## intermetallic La₃Al₄Sn₂ [C2/m, #12]
r2SCAN results
La 5d projected DOS at the Fermi level (states/eV per La atom): 0.64
La 4f projected DOS at the Fermi level (states/eV per La atom): 0.056
Al 3p projected DOS at the Fermi level (states/eV per Al atom): 0.16
Sn 5s projected DOS at the Fermi level (states/eV per Sn atom): 0.014
Sn 5p projected DOS at the Fermi level (states/eV per Sn atom): 0.097

## strontium calcium indium oxide Sr₂CaInO [P4/mmm, #123]
PBEsol results
single-crystal elastic constant C44: 42.97 GPa
ħω_p (directional average): 2.909 eV
in-plane Drude plasma frequency: 2.425 eV
bare c-axis plasma frequency ωp,c: 3.690 eV
(ρλ)_avg over directions: 26.48 10⁻¹⁶ Ω m²
in-plane ρλ product: 40.02 10⁻¹⁶ Ω m²

## Al₂As₂InP [Imm2, #44], external pressure of 2 GPa
PBEsol results
unit cell dimension a: 4.028 Å
cell length b: 12.03 Å
length of lattice vector c: 5.686 Å
mass density: 4.215 g/cm3
avg. NN distance rNN: 2.402 Å
min. In–1NN distance: 2.519 Å

## intermetallic NiAu₅Zn₆ [Immm, #71]
r2SCAN results
plasma frequency: 7.75 eV
rms electron group velocity at EF: 11.2 ×10⁵ m/s
ρ·λ: 9.48 ×10⁻¹⁶ Ω m²
lowest plasma frequency ωp: 7.34 eV
maximum Drude plasma frequency: 8.03 eV
ρ × λ (best axis): 8.93 ×10⁻¹⁶ Ω m²

## intermetallic Co₂Ni₉Ir [P4/mmm, #123], 193Ir Mössbauer effect
r2SCAN results
Ir Mössbauer isomer shift with respect to iridium metal: 0.69 mm/s

## intermetallic Hf₂RuAl₃ [P6₃/mmc, #194], gap: HSE06
an index that was given by hand results
remark: with an index that was given by hand
mask ΔBF between two pitches: 15.0 nm
thickness for OD 3 at 193 nm: 57 nm
image contrast of the mask's dense lines: 92.6 %
refractive index n of the film at 193 nm: 0.87
imaginary refractive index k of the film at 193 nm: 2.01

## Na3CuSb3 [C2/m]
r2SCAN+rVV10 results
formation energy: -0.35 eV per atom

## BaGa2Ge2O8 [P21/c], Ge on Ga's site, site 4e at 0.07 0.69 0.06, in the growth that favours it most
r2SCAN with HSE06 band edges results
defect formation energy at mid-gap: -0.75 eV

## LiNa₂PSe₄ [I4̄, #82]
r2SCAN+rVV10 results
valence-band hole effective mass within the ab plane: 1.5 m0
c-axis hole mass mh,c: 0.74 m0

## SrAcScO4 [I4mm]
r2SCAN + spin-orbit coupling results
VB spin splitting: 110 meV
spin-orbit-induced spin splitting in the conduction band: 0.00 meV

## Ge₂SSe₃Y₆ [C2/m, #12]
r2SCAN results
ε2 at 3 eV excluding the intraband (Drude) term: 6.9
ε2 at 5 eV excluding the intraband (Drude) term: 6.7

## cubic strontium chloride
PBE0 results
frequency of the q = 0 transverse optical mode: 133 cm-1
observed: zone-centre TO phonon = 148 cm⁻¹ (fluorite, 298 K)